Calculated properties

Mg2Zr5O12 in P-1 by PBE => volume of the conventional unit cell (Z = 1) 227.2 Å³
Sn₅Ag₃Ca₆ in Cm, no. 8 by r²SCAN => volume of the unit cell 772.8 Å³, number of formula units Z 2, volume per atom 27.60 Å³
cubic BaTiO3 in Pm-3m by PBE+U => volume of the conventional unit cell (5 atoms) 66.13 Å³, volume per atom 13.23 Å³
Ga₃InSb₂As₂ in P3m1, no. 156 by r²SCAN => volume of the conventional unit cell (8 atoms) 218.0 Å³, volume per atom 27.25 Å³